Q: What does DFT-r2SCAN give for orthorhombic ZrNi$_2$ (space group Cmcm, #63)?
A: The unit cell volume (Z = 4) is 169.9 Å³.

Q: What does PBEsol+U give for TeO2Se (space group P4/mmm)?
A: The conventional cell volume (Z = 1) is 83.08 Å³ and the volume per atom is 20.77 Å³.

Q: What does PET-OMAD-S (machine-learned potential) give for orthorhombic PbSn$_3$Te$_4$ (space group Cmmm, #65)?
A: The unit cell volume is 505.5 Å³ and the number of formula units Z is 2.

Task: estimate the DFT-PBEsol result for arsenopyrite (iron arsenide sulfide).
Answer: unit cell volume (Z = 4) 167.7 Å³

Task: estimate the DFT-r2SCAN result for tetragonal MgIrAgIn (space group P$\bar{4}$2m, #111).
Answer: cell volume 273.0 Å³ and number of formula units Z 4

Q: What does PET-MAD-S 1.6 (machine-learned potential) give for cubic Na$_3$AgF$_4$ (space group Pm$\bar{3}$m, #221)?
A: The volume of the unit cell (8 atoms) is 106.3 Å³ and the volume per atom is 13.28 Å³.

Task: estimate the vdW-DF-cx result for cubic Zn$_4$N (space group Pm$\bar{3}$m, #221).
Answer: volume of the conventional unit cell 69.43 Å³, number of formula units Z 1 and volume per atom 13.89 Å³

Task: estimate the rVV10 result for rhombohedral SnIn$_2$S$_2$Te$_2$ (space group R3m, #160).
Answer: unit-cell volume (hexagonal axes) 590.1 Å³, number of formula units Z 3 and volume per atom 28.10 Å³

Task: estimate the PET-OMat-S (machine-learned potential) result for orthorhombic In$_3$P$_2$Sb (space group Imm2, #44).
Answer: conventional cell volume 353.8 Å³ and number of formula units Z 2

Q: What does DFT-r2SCAN give for triclinic Tl$_4$O(CO$_3$) (space group P$\bar{1}$, #2)?
A: The unit cell volume (72 atoms) is 1485 Å³.

Task: estimate the PBEsol+D3(BJ) result for tetragonal In$_4$GeSb$_2$S (space group I$\bar{4}$2m, #121).
Answer: volume of the unit cell (16 atoms) 489.4 Å³

Task: estimate the r²SCAN+D4 result for rhombohedral bismuth zinc titanate (space group R3, #146).
Answer: volume of the conventional unit cell (hexagonal axes) 378.3 Å³ and number of atoms in the cell 30

Task: estimate the DFT-r2SCAN result for orthorhombic Mn$_3$Fe$_3$Ga$_2$ (space group Pmmm, #47).
Answer: cell volume V (Z = 1) 104.5 Å³

Task: estimate the LDA+U result for tetragonal Cs$_3$CrO$_8$ (space group I$\bar{4}$2m, #121).
Answer: cell volume V (24 atoms) 396.0 Å³ and volume per atom 16.50 Å³

Q: What does r²SCAN+rVV10 give for monoclinic KAsH$_2$ (space group Cm, #8)?
A: The volume of the unit cell is 166.3 Å³ and the number of formula units Z is 2.

Q: What does rVV10 give for monoclinic SnGe$_7$SSe$_7$ (space group Pm, #6)?
A: The cell volume V is 403.2 Å³, the number of formula units Z is 1 and the volume per atom is 25.20 Å³.